HS2IO8 in P21/c / r2SCAN+rVV10 / bulk-to-shear modulus ratio: 1.63 / longitudinal sound velocity vL: 3.38 km s⁻¹ / transverse speed of sound: 1.97 km s⁻¹ / Debye sound velocity vD: 2.18 km s⁻¹ / Debye temperature (ΘD): 272 K / glass limit of κ_lat: 0.72 W/mK
tetragonal In4Pd3RhSr2 in P-4m2 / r2SCAN (remark: metallic, and in good metals electrons carry most of the heat) / bulk-to-shear modulus ratio: 5.87 / longitudinal sound velocity vL: 3.52 km s⁻¹ / transverse speed of sound: 1.31 km s⁻¹ / Debye sound velocity vD: 1.49 km s⁻¹ / Debye temperature (ΘD): 156 K / glass limit of κ_lat: 0.42 W/mK
orthorhombic GaZn2Zr2 in Cmmm / r2SCAN (remark: metallic, and in good metals electrons carry most of the heat) / bulk-to-shear modulus ratio: 1.71 / longitudinal sound velocity vL: 5.32 km s⁻¹ / transverse speed of sound: 3.05 km s⁻¹ / Debye sound velocity vD: 3.38 km s⁻¹ / Debye temperature (ΘD): 388 K / glass limit of κ_lat: 0.94 W/mK
Sr3MgIn3 in C2/m / r2SCAN (remark: metallic, and in good metals electrons carry most of the heat) / bulk-to-shear modulus ratio: 2.10 / longitudinal sound velocity vL: 3.38 km s⁻¹ / transverse speed of sound: 1.83 km s⁻¹ / Debye sound velocity vD: 2.04 km s⁻¹ / Debye temperature (ΘD): 187 K / glass limit of κ_lat: 0.37 W/mK
orthorhombic IrMnPtRh in Pmmm / r2SCAN (remark: metallic, and in good metals electrons carry most of the heat) / bulk-to-shear modulus ratio: 1.85 / longitudinal sound velocity vL: 5.14 km s⁻¹ / transverse speed of sound: 2.88 km s⁻¹ / Debye sound velocity vD: 3.21 km s⁻¹ / Debye temperature (ΘD): 395 K / glass limit of κ_lat: 1.0 W/mK
monoclinic IrMg3Zn2 in P2/m / r2SCAN (remark: metallic, and in good metals electrons carry most of the heat) / bulk-to-shear modulus ratio: 1.90 / longitudinal sound velocity vL: 4.56 km s⁻¹ / transverse speed of sound: 2.53 km s⁻¹ / Debye sound velocity vD: 2.82 km s⁻¹ / Debye temperature (ΘD): 333 K / glass limit of κ_lat: 0.84 W/mK
rutile MoO2 in P42/mnm / r2SCAN+U / bulk-to-shear modulus ratio: 2.46 / longitudinal sound velocity vL: 7.85 km s⁻¹ / transverse speed of sound: 4.03 km s⁻¹ / Debye sound velocity vD: 4.52 km s⁻¹ / Debye temperature (ΘD): 595 K / glass limit of κ_lat: 1.7 W/mK
orthorhombic MgH4C4O6 in I222 / r2SCAN / bulk-to-shear modulus ratio: 1.64 / longitudinal sound velocity vL: 6.42 km s⁻¹ / transverse speed of sound: 3.72 km s⁻¹ / Debye sound velocity vD: 4.13 km s⁻¹ / Debye temperature (ΘD): 595 K / glass limit of κ_lat: 1.8 W/mK
hexagonal InIr2Mg4Sn in P-6m2 / r2SCAN (remark: metallic, and in good metals electrons carry most of the heat) / bulk-to-shear modulus ratio: 2.76 / longitudinal sound velocity vL: 4.36 km s⁻¹ / transverse speed of sound: 2.16 km s⁻¹ / Debye sound velocity vD: 2.42 km s⁻¹ / Debye temperature (ΘD): 269 K / glass limit of κ_lat: 0.67 W/mK
trigonal AgBiF6Ni in P-31c / r2SCAN+U / bulk-to-shear modulus ratio: 3.98 / longitudinal sound velocity vL: 3.25 km s⁻¹ / transverse speed of sound: 1.41 km s⁻¹ / Debye sound velocity vD: 1.59 km s⁻¹ / Debye temperature (ΘD): 192 K / glass limit of κ_lat: 0.55 W/mK
rhombohedral LaPd8Sr3 in R3m / r2SCAN (remark: metallic, and in good metals electrons carry most of the heat) / bulk-to-shear modulus ratio: 2.99 / longitudinal sound velocity vL: 4.00 km s⁻¹ / transverse speed of sound: 1.92 km s⁻¹ / Debye sound velocity vD: 2.16 km s⁻¹ / Debye temperature (ΘD): 237 K / glass limit of κ_lat: 0.59 W/mK
tetragonal FeNi2 in I4/mmm / r2SCAN (remark: metallic, and in good metals electrons carry most of the heat) / bulk-to-shear modulus ratio: 2.28 / longitudinal sound velocity vL: 6.08 km s⁻¹ / transverse speed of sound: 3.20 km s⁻¹ / Debye sound velocity vD: 3.58 km s⁻¹ / Debye temperature (ΘD): 480 K / glass limit of κ_lat: 1.4 W/mK
trigonal Co3Fe2Ge in P-3m1 / r2SCAN (remark: metallic, and in good metals electrons carry most of the heat) / bulk-to-shear modulus ratio: 1.90 / longitudinal sound velocity vL: 6.37 km s⁻¹ / transverse speed of sound: 3.54 km s⁻¹ / Debye sound velocity vD: 3.95 km s⁻¹ / Debye temperature (ΘD): 519 K / glass limit of κ_lat: 1.5 W/mK
LuBiO3 in R-3 / r2SCAN / bulk-to-shear modulus ratio: 2.08 / longitudinal sound velocity vL: 4.01 km s⁻¹ / transverse speed of sound: 2.17 km s⁻¹ / Debye sound velocity vD: 2.43 km s⁻¹ / Debye temperature (ΘD): 294 K / glass limit of κ_lat: 0.77 W/mK
tetragonal DyGe2Ni2 in I4/mmm / r2SCAN (remark: metallic, and in good metals electrons carry most of the heat) / bulk-to-shear modulus ratio: 2.40 / longitudinal sound velocity vL: 4.79 km s⁻¹ / transverse speed of sound: 2.48 km s⁻¹ / Debye sound velocity vD: 2.77 km s⁻¹ / Debye temperature (ΘD): 329 K / glass limit of κ_lat: 0.86 W/mK
tetragonal Ca5Cu3 in I4/mcm / r2SCAN (remark: metallic, and in good metals electrons carry most of the heat) / bulk-to-shear modulus ratio: 2.24 / longitudinal sound velocity vL: 4.17 km s⁻¹ / transverse speed of sound: 2.20 km s⁻¹ / Debye sound velocity vD: 2.46 km s⁻¹ / Debye temperature (ΘD): 245 K / glass limit of κ_lat: 0.53 W/mK
ScGeSbO6 in P42nm / r2SCAN / bulk-to-shear modulus ratio: 1.88 / longitudinal sound velocity vL: 8.05 km s⁻¹ / transverse speed of sound: 4.49 km s⁻¹ / Debye sound velocity vD: 5.00 km s⁻¹ / Debye temperature (ΘD): 672 K / glass limit of κ_lat: 1.9 W/mK
tetragonal perovskite O3SnTi in P4mm / r2SCAN / bulk-to-shear modulus ratio: 1.83 / longitudinal sound velocity vL: 4.90 km s⁻¹ / transverse speed of sound: 2.75 km s⁻¹ / Debye sound velocity vD: 3.06 km s⁻¹ / Debye temperature (ΘD): 385 K / glass limit of κ_lat: 1.0 W/mK
monoclinic C4H7BrINS2 in Cc / r2SCAN+rVV10 / bulk-to-shear modulus ratio: 2.40 / longitudinal sound velocity vL: 2.83 km s⁻¹ / transverse speed of sound: 1.47 km s⁻¹ / Debye sound velocity vD: 1.64 km s⁻¹ / Debye temperature (ΘD): 204 K / glass limit of κ_lat: 0.56 W/mK
orthorhombic MgO3V in Pnma / r2SCAN+U / bulk-to-shear modulus ratio: 1.72 / longitudinal sound velocity vL: 9.05 km s⁻¹ / transverse speed of sound: 5.18 km s⁻¹ / Debye sound velocity vD: 5.75 km s⁻¹ / Debye temperature (ΘD): 808 K / glass limit of κ_lat: 2.4 W/mK
tetragonal Au2Ga2La in I4/mmm / r2SCAN (remark: metallic, and in good metals electrons carry most of the heat) / bulk-to-shear modulus ratio: 3.08 / longitudinal sound velocity vL: 3.63 km s⁻¹ / transverse speed of sound: 1.73 km s⁻¹ / Debye sound velocity vD: 1.94 km s⁻¹ / Debye temperature (ΘD): 210 K / glass limit of κ_lat: 0.52 W/mK
trigonal SSe4Zn5 in P3m1 / r2SCAN / bulk-to-shear modulus ratio: 2.21 / longitudinal sound velocity vL: 4.61 km s⁻¹ / transverse speed of sound: 2.45 km s⁻¹ / Debye sound velocity vD: 2.74 km s⁻¹ / Debye temperature (ΘD): 290 K / glass limit of κ_lat: 0.67 W/mK
monoclinic NbS4Ti in P2/m / r2SCAN+rVV10 (remark: metallic, and in good metals electrons carry most of the heat) / bulk-to-shear modulus ratio: 1.85 / longitudinal sound velocity vL: 4.51 km s⁻¹ / transverse speed of sound: 2.53 km s⁻¹ / Debye sound velocity vD: 2.81 km s⁻¹ / Debye temperature (ΘD): 309 K / glass limit of κ_lat: 0.73 W/mK
Zr5Fe in C2/m / r2SCAN (remark: metallic, and in good metals electrons carry most of the heat) / bulk-to-shear modulus ratio: 2.46 / longitudinal sound velocity vL: 4.71 km s⁻¹ / transverse speed of sound: 2.42 km s⁻¹ / Debye sound velocity vD: 2.71 km s⁻¹ / Debye temperature (ΘD): 292 K / glass limit of κ_lat: 0.70 W/mK
tetragonal plutonium oxybromide in P4/nmm / r2SCAN / bulk-to-shear modulus ratio: 1.29 / longitudinal sound velocity vL: 2.62 km s⁻¹ / transverse speed of sound: 1.62 km s⁻¹ / Debye sound velocity vD: 1.79 km s⁻¹ / Debye temperature (ΘD): 190 K / glass limit of κ_lat: 0.42 W/mK
monoclinic AgBa2GaS4 in P21/c / r2SCAN+rVV10 / bulk-to-shear modulus ratio: 2.41 / longitudinal sound velocity vL: 4.06 km s⁻¹ / transverse speed of sound: 2.10 km s⁻¹ / Debye sound velocity vD: 2.35 km s⁻¹ / Debye temperature (ΘD): 238 K / glass limit of κ_lat: 0.53 W/mK
triclinic C20H25NO5 in P1 / r2SCAN+rVV10 / bulk-to-shear modulus ratio: 2.42 / longitudinal sound velocity vL: 3.66 km s⁻¹ / transverse speed of sound: 1.89 km s⁻¹ / Debye sound velocity vD: 2.12 km s⁻¹ / Debye temperature (ΘD): 313 K / glass limit of κ_lat: 1.0 W/mK
trigonal Bi2Ge2Se5 in P-3m1 / r2SCAN+rVV10 / bulk-to-shear modulus ratio: 1.54 / longitudinal sound velocity vL: 3.32 km s⁻¹ / transverse speed of sound: 1.96 km s⁻¹ / Debye sound velocity vD: 2.17 km s⁻¹ / Debye temperature (ΘD): 219 K / glass limit of κ_lat: 0.46 W/mK
CaLaAgSn in F-43m / r2SCAN (remark: metallic, and in good metals electrons carry most of the heat) / bulk-to-shear modulus ratio: 1.97 / longitudinal sound velocity vL: 3.78 km s⁻¹ / transverse speed of sound: 2.08 km s⁻¹ / Debye sound velocity vD: 2.32 km s⁻¹ / Debye temperature (ΘD): 227 K / glass limit of κ_lat: 0.48 W/mK
orthorhombic IrMgRh2 in Cmmm / r2SCAN (remark: metallic, and in good metals electrons carry most of the heat) / bulk-to-shear modulus ratio: 2.01 / longitudinal sound velocity vL: 5.54 km s⁻¹ / transverse speed of sound: 3.03 km s⁻¹ / Debye sound velocity vD: 3.38 km s⁻¹ / Debye temperature (ΘD): 416 K / glass limit of κ_lat: 1.1 W/mK
La8NSe4S3 in R-3m / r2SCAN+rVV10 (remark: metallic, and in good metals electrons carry most of the heat) / bulk-to-shear modulus ratio: 1.88 / longitudinal sound velocity vL: 4.78 km s⁻¹ / transverse speed of sound: 2.67 km s⁻¹ / Debye sound velocity vD: 2.97 km s⁻¹ / Debye temperature (ΘD): 299 K / glass limit of κ_lat: 0.64 W/mK
rhombohedral SSe3Sr4 in R-3m / r2SCAN+rVV10 / bulk-to-shear modulus ratio: 1.51 / longitudinal sound velocity vL: 4.58 km s⁻¹ / transverse speed of sound: 2.72 km s⁻¹ / Debye sound velocity vD: 3.01 km s⁻¹ / Debye temperature (ΘD): 290 K / glass limit of κ_lat: 0.58 W/mK